With GLLB-SC, we obtain for ordered InTa<sub>0.5</sub>Nb<sub>0.5</sub>O<sub>4</sub> (P2, no. 3) (+2.4% biaxial strain in (010), no Poisson relaxation) a calculated minimum direct band gap of 5.710 eV.

With r2SCAN, we obtain for La2GaAl (P21/m) an average Bader charge of La of 1.21 e, an average Bader charge of Ga of -1.81 e and an average Bader charge of Al of -0.61 e.

Calculations on KTlLa<sub>4</sub>O<sub>4</sub>Te<sub>3</sub> (Cmmm, no. 65) with PBEsol yield a net magnetization of 0.00 Bohr magnetons per atom.

With MACE-MPA-0 (machine-learned potential), we obtain for Sc<sub>2</sub>BiSb (P-6m2, no. 187) a mean atomic volume of 26.6 Å³/atom.

With r2SCAN, we obtain for the point defect Hg(Ga) in Ga2MnWO8 (Cmmm, orthorhombic) (sublattice concentration 1/8) a largest atomic spin magnetic moment of 2.585 μB.

With OFR2, we obtain for Ti<sub>3</sub>RuPd<sub>4</sub> (P4/mmm, no. 123) a mean density of states in a window of roughly ±0.2 eV centred on E<sub>F</sub> of 0.523 states/eV per atom.

With r2SCAN, we obtain for Ti2GeSi (P21/m) a thermal expansion coefficient along the a axis at 300 K of 6.9 ppm/°C, an α<sub>b</sub> (300 K) of 8.9 ppm/°C and an α<sub>c</sub>(300 K) of 11.4 ppm/°C.

Calculations on a chromium interstitial neighboring a substitutional aluminum dopant in silicon-I with HSE06 yield a defect magnetic moment μ in the q = +1 state of 4 μB and a defect magnetic moment μ in the q = 0 state of 5 μB.

Calculations on La<sub>3</sub>Bi<sub>2</sub>Sb (Immm, no. 71) with r2SCAN+rVV10 yield a DOS at E<sub>F</sub> with SOC of 0.14 per eV per atom.

Calculations on Nb<sub>7</sub>Si<sub>3</sub> glass with r2SCAN (remark: a learned potential made the glass) yield a ρ (Kubo-Greenwood, 300 K) of 172 micro-ohm cm.

Calculations on Co4NiRhIr2 (P4/mmm) with r2SCAN yield a Co 3d projected DOS at the Fermi level (states/eV per Co atom) of 0.81, a Ni 3d projected DOS at the Fermi level (states/eV per Ni atom) of 0.57, a Rh 4d projected DOS at the Fermi level (states/eV per Rh atom) of 0.69 and an Ir 5d projected DOS at the Fermi level (states/eV per Ir atom) of 0.49.

Calculations on Co<sub>2</sub>MnIn (Fm-3m, no. 225) with HSE06 (remark: doubtful) yield a lowest q = 0 optical phonon frequency ν<sub>opt</sub> (minus sign if imaginary) of 166.3 cm-1.

With PBEsol, we obtain for NaAlS<sub>2</sub> (P-3m1, no. 164) a shear modulus (VRH average) of 39.47 GPa, a Hill-averaged Young's modulus of 98.01 GPa, a C11 of 140.6 GPa, a C12 of 43.61 GPa and a C13 of 22.29 GPa.

With r2SCAN, we obtain for NaLi2PO4 (Pnma) a conduction-band effective mass of 0.58 mₑ.

With r2SCAN, we obtain for NiCu15 (P-6m2) a plasma energy ħω_p of 6.35 eV, a v<sub>F</sub>,rms of 7.17 ×10⁵ m/s, a λ × ρ<sub>0</sub> of 9.73 ×10⁻¹⁶ Ω m², a minimum plasma frequency of 5.69 eV, a Drude plasma energy (maximum over directions) of 7.49 eV and a ρλ product along the best axis of 7.43 ×10⁻¹⁶ Ω m².

Calculations on Pd<sub>6</sub>Sn<sub>2</sub>Sb (P-62m, no. 189) with r2SCAN yield a DOS at E<sub>F</sub> with SOC of 0.22 per eV per atom.